Simulation summary

At the DFT (LDA) level, Mo(Pt) in PtTe (R-3m, #166) (1 in every 14 substituted) shows a density of states within about 0.4 eV of the Fermi energy of 0.481 states/eV per atom.